First-principles data

Q: What does r2SCAN+U give for NiMnTi2O6 (R3) (at 300 K)?
A: The 100 × F_cubic/F_harmonic at classical thermal displacements is 15, the percent of heat-carrying phonon scattering due to four-phonon processes is 5 and the off-diagonal contribution to lattice thermal conductivity in percent is 5.

Q: What does r2SCAN+rVV10 give for BeHgTe2 (Cm, #8) (T = 300 K)?
A: The 100 × F_cubic/F_harmonic at classical thermal displacements is 22, the percent of heat-carrying phonon scattering due to four-phonon processes is 22 and the off-diagonal contribution to lattice thermal conductivity in percent is 5.

Task: estimate the DFT (r2SCAN) result for AlIn3O6 (R-3, #148) (T = 600 K).
Answer: 100 × F_cubic/F_harmonic at classical thermal displacements 20, percent of heat-carrying phonon scattering due to four-phonon processes 6 and off-diagonal contribution to lattice thermal conductivity in percent 12

Q: What does DFT (r2SCAN) give for Zn7MgO8 (Cm, #8) (T = 300 K)?
A: The 100 × F_cubic/F_harmonic at classical thermal displacements is 21 and the percent of heat-carrying phonon scattering due to four-phonon processes is 10.

Task: estimate the r2SCAN+rVV10 result for NbCs3Se4 (Pnma, #62) (T = 300 K).
Answer: 100 × F_cubic/F_harmonic at classical thermal displacements 21, percent of heat-carrying phonon scattering due to four-phonon processes 23 and off-diagonal contribution to lattice thermal conductivity in percent 57

Q: What does r2SCAN+rVV10 give for HfP2S6 (R3, #146) (T = 600 K)?
A: The 100 × F_cubic/F_harmonic at classical thermal displacements is 22, the percent of heat-carrying phonon scattering due to four-phonon processes is 11 and the off-diagonal contribution to lattice thermal conductivity in percent is 4.

Q: What does DFT (r2SCAN) give for LaCaSrSbO6 (Pc, #7) (T = 300 K)?
A: The 100 × F_cubic/F_harmonic at classical thermal displacements is 15, the percent of heat-carrying phonon scattering due to four-phonon processes is 10 and the off-diagonal contribution to lattice thermal conductivity in percent is 11.

Task: estimate the DFT (r2SCAN) result for YOF (Pnma, #62) (T = 300 K).
Answer: 100 × F_cubic/F_harmonic at classical thermal displacements 14, percent of heat-carrying phonon scattering due to four-phonon processes 6 and off-diagonal contribution to lattice thermal conductivity in percent 6